DFT results

Rb$_{3}$LaF$_{6}$ (C2/m) | r²SCAN+SOC | valence spin splitting 0.00 meV | valence spin splitting coefficient α 0.00 eV Å | conduction spin splitting 0.00 meV | conduction spin splitting coefficient α 0.00 eV Å
FeCoGe2 (P21), (201) facet | DFT-r2SCAN | work function 4.72 eV
Ag$_{3}$FeV$_{2}$O$_{8}$ (C2/c) | r²SCAN+U | net moment 0.00 μB/atom
C11H10N2 (P-1) | r²SCAN+rVV10 shifted to the HSE06 gap | onset of direct absorption at 1 per μm 4.37 eV | calculated onset above band gap 0.00 eV | onset of direct absorption at 10 per μm 4.40 eV | direct absorption at 589 nm 0.00 per μm | efficiency of an ideal solar cell 0.5 μm thick by direct absorption 0.0 %